First-principles data

With MACE-MPA-0 (machine-learned potential), we obtain for Au2SnSb2 [R-3m] a volume of the conventional unit cell (hexagonal axes) of 373.9 Å³, a number of atoms in the cell of 15 and a volume per atom of 24.93 Å³.
With EAM (force field), we obtain for Au9CuAg2 [Cmmm] a volume of the conventional unit cell (24 atoms) of 396.6 Å³.
With r²SCAN, we obtain for anti-B-sesquioxide-type Mg3N2 a volume of the conventional unit cell of 345.1 Å³ and a number of formula units Z of 6.
With GGA-PBEsol, we obtain for NaBeP [#187] a volume of the conventional unit cell of 51.48 Å³ and a number of formula units Z of 1.